First-principles data

vdW-DF-cx gives CdHg4SSeTe3 (space group Cm) a unit cell volume of 618.2 Å³ and a number of atoms in the cell of 20.
r2SCAN+rVV10 gives Ag3SbS4 (space group Pmn21) a volume of the unit cell of 379.7 Å³ and a number of formula units Z of 2.
DFT-PBEsol gives CsLi3Ta2Nb2S12 (space group C2/m) a cell volume (40 atoms) of 775.8 Å³.
DFT (r2SCAN) gives La2HfO5 (space group Cmc21) a volume of the conventional unit cell of 456.3 Å³ and a number of formula units Z of 4.
PBE+U gives Gd2Ni2Cd (space group P4/mbm) a volume of the unit cell (10 atoms) of 206.3 Å³.
r2SCAN+D3 gives Cs2HfF6 (space group P-3m1) a cell volume of 172.5 Å³ and a number of atoms in the cell of 9.
rev-vdW-DF2 gives VSnS2Se2 (space group C2/m) a unit cell volume of 258.1 Å³ and a number of formula units Z of 2.
PET-OMat-S (machine-learned potential) gives GeSi2 (space group P-3m1) a unit-cell volume of 257.3 Å³ and a number of formula units Z of 4.
DFT (r2SCAN) predicts that Sc2InAlN4 (space group R-3m) has a cell volume (hexagonal axes) of 263.4 Å³ and a number of formula units Z of 3.
DFT-PBEsol predicts that PtPb3S4 (space group Cmmm) has a cell volume of 380.2 Å³, a number of formula units Z of 2 and a volume per atom of 23.76 Å³.
rev-vdW-DF2 predicts that AuBiS2 (space group P3m1) has a cell volume V of 108.1 Å³ and a number of atoms in the cell of 4.
DFT (r2SCAN) gives Ti4Nb3WCu4 (space group I4mm) a cell volume of 365.0 Å³, a number of atoms in the cell of 24 and a volume per atom of 15.21 Å³.